First-principles data

When Al₃As₂Sb [#119] (at 6 GPa) is calculated with PET-OMAD-S (machine-learned potential), the lattice thermal conductivity (κxx + κyy + κzz)/3 at 300 K is 21.32 W/mK, the κ_lat ⊥ c at 300 K is 24.08 W/mK and the mean phonon thermal conductivity κph at 300 K, excluding phonon-isotope scattering is 21.49 W/mK.
When K₃VO₁₀S₂ [#4] is calculated with r2SCAN, the elastic constant C11 is 47.0 GPa, the elastic constant C12 is 13.6 GPa, the elastic constant C13 is 13.6 GPa, the elastic constant C22 is 43.5 GPa, the elastic constant C23 is 12.6 GPa and the elastic constant C33 is 43.1 GPa.
When SnAl₃IrY₃Ge [#174] is calculated with r2SCAN, the Fermi-level DOS projected onto Ge 4p orbitals (per eV per Ge atom) is 0.067.
When TlIn2GaBr4 [P2/m] is calculated with r²SCAN+rVV10, the energy above hull (E_hull) is 111 meV/atom, the cohesive energy of the solid is 2.75 eV/atom, the D_calc is 5.02 g/cm³ and the formation energy E_f calculated with spin–orbit coupling (SOC) is -0.646 eV/atom.
We ran HSE06 on a vacant germanium site in clinoenstatite-type MgGeO₃ and found that its (3−/4−) level relative to the valence band maximum is 3.82 eV and its (3−/4−) level's depth below the conduction band minimum is 0.77 eV.
We ran r²SCAN+U on a neutral vacant fluorine site in PtNiF₆ [#148] (F-rich growth conditions) and found that its total magnetic moment change ΔM is -1 μ_B.
We ran r²SCAN+rVV10 on the (11-3) surface of AlInNa₂Ge₄ [#9] (remark: may be polar) and found that its γ_surf is 0.81 J/m2.
When Ba5Au2O8 [I4/mmm] is calculated with r2SCAN, the Pugh's ductility index (B/G) is 2.60, the longitudinal wave velocity is 4.21 km s⁻¹, the shear sound velocity is 2.12 km s⁻¹, the mean acoustic wave velocity is 2.38 km s⁻¹, the Debye characteristic temperature is 273 K and the minimum lattice thermal conductivity κ_min is 0.70 W/mK.
When MoTi₂Mg [#123] is calculated with optPBE-vdW, the formation energy from the elements is -0.03 eV/atom.
When the (0001) surface of Pt₂NiO₆ [#162] (outermost layer half a plane of Ni, subsurface 3 O) is calculated with r2SCAN, the γ_surf is 0.70 J/m2.
We ran r²SCAN+rVV10 on CoY₆Br₁₀ [#2] and found that its elastic constant C11 is 54.1 GPa, its elastic constant C12 is 10.7 GPa, its elastic constant C13 is 9.5 GPa, its elastic constant C22 is 53.6 GPa, its elastic constant C23 is 12.9 GPa and its elastic constant C33 is 46.5 GPa.
When SrAl2Si2O8 [P-3c1] is calculated with r²SCAN + SOC, the Eg (r2SCAN+SOC) is 5.43 eV.